DFT results

Task: estimate the r2SCAN+rVV10 result for NaScBr3 in P-1, No. 2.
Answer: total magnetic moment 0.00 μB/formula unit